Crystal & Space group & Functional & Field gradient Vzz (Sc) [×10²¹ V/m²] & Field gradient's asymmetry (Sc) & Quadrupole coupling size (Sc) [MHz] & Highest NQR line (Sc) [MHz] & Field gradient Vzz (Pd) [×10²¹ V/m²] & Field gradient's asymmetry (Pd) \\
\hline
tetragonal Sc2Pd2Bi & P4/mbm, no. 127 & DFT-r2SCAN & 3.62 & 0.73 & 19.3 & 3.89 & -7.05 & 0.40 \\